Simulation summary

calcium silver fluoride CaAg2F8 [P4/mcc] by r²SCAN -> magnetic moment 0.00 μB/formula unit
lanthanum indium oxide La9In3O2 [P-3m1] by r²SCAN -> magnetic moment per formula unit 0.00 μB